Computed values

1. CoV3Zr2 (Amm2, orthorhombic): r²SCAN 4d-projected local density of states at the Fermi level per eV per zirconium atom 0.73, 3d-projected local density of states at the Fermi level per eV per vanadium atom 0.88, 3d-projected local density of states at the Fermi level per eV per cobalt atom 0.53